* LuMn2Si2 (I4/mmm, No. 139): DFT (r2SCAN) (remark: doubtful) conventional cell volume 152.1 Å³, number of formula units Z 2
* Sr2VO4Br (Pbcm): DFT (r2SCAN) volume of the unit cell 568.6 Å³, number of formula units Z 4
* CeCo3B2 (P6/mmm, No. 191): vdW-DF3-opt2 conventional cell volume 65.16 Å³, number of atoms in the cell 6, volume per atom 10.86 Å³
* Cu3AuCl4 (I4/mmm, No. 139): DFT-PBE unit cell volume (16 atoms) 298.5 Å³
* Zr4TiNbN6 (P3m1, No. 156): DFT (r2SCAN) volume of the unit cell (Z = 1) 136.8 Å³, volume per atom 11.40 Å³
* Cs3Bi7Se12 (Cm, No. 8): r²SCAN+rVV10 unit cell volume 1451 Å³, number of formula units Z 2
* Hf2SnGeO8 (Cmmm): PET-MAD-S 1.6 (machine-learned potential) unit cell volume 278.4 Å³, number of atoms in the cell 24
* elemental uranium (Im-3m, No. 229): PET-OMat-S (machine-learned potential) unit cell volume (2 atoms) 40.32 Å³
* LiYSi (P-6m2, No. 187): DFT (r2SCAN) cell volume 59.10 Å³, number of formula units Z 1, volume per atom 19.70 Å³
* MgCd3In2Bi2 (Fmmm, No. 69): SevenNet-0 (machine-learned potential) (remark: doubtful: it relaxed to a cell whose proportions differ from the given one's by over 8%) volume of the conventional unit cell 868.9 Å³, number of formula units Z 4
* hcp Sc (P63/mmc): DFT-PBEsol unit cell volume 47.27 Å³, number of atoms in the cell 2
* Y3Sc2InN6 (Cmmm): SG4 volume of the unit cell (Z = 2) 313.5 Å³, volume per atom 13.06 Å³
* Dy4NiAl (F-43m, No. 216): DFT (r2SCAN) cell volume V (Z = 16) 2353 Å³
* PbZn5S5Se (P3m1, No. 156): WC volume of the unit cell 259.5 Å³, number of atoms in the cell 12
* Hg7Se5Te2 (R3m, No. 160): Stillinger-Weber (force field) unit cell volume (hexagonal axes, Z = 3) 1246 Å³, volume per atom 29.66 Å³
* H3PO4 (P21/c): revTPSS (remark: it relaxed far from the starting structure) unit-cell volume (Z = 4) 388.5 Å³, volume per atom 12.14 Å³
* GeZn6O7 (C2/m, No. 12): DFT-PBE unit cell volume 298.6 Å³, number of formula units Z 2
* TiRuO3 (R3c, No. 161): MACE-MPA-0 (machine-learned potential) cell volume V (hexagonal axes, Z = 6) 313.2 Å³
* PbBrI (P2_1/m, No. 11): rVV10 conventional cell volume (6 atoms) 239.0 Å³, volume per atom 39.83 Å³
* Cd2HgSe3 (P3m1, No. 156): DFT (LDA) unit cell volume 164.1 Å³, number of formula units Z 1
* LiScNiSi (F-43m, No. 216): DFT (r2SCAN) cell volume V 209.4 Å³, number of atoms in the cell 16
* anhydrous magnesium sulfate (F-43m, No. 216): DFT (r2SCAN) volume of the conventional unit cell 470.2 Å³, number of formula units Z 4
* PbTiGeO5 (Fmmm, No. 69): DFT (r2SCAN) unit cell volume (64 atoms) 964.5 Å³
* Pb2Cd2SnS5 (I4mm, No. 107): DFT-PBEsol cell volume (20 atoms) 462.2 Å³